First-principles data

Task: estimate the DFT (r2SCAN) result for LiLuCl2 in P63/mmc (no spin).
Answer: calculated band gap 0.27 eV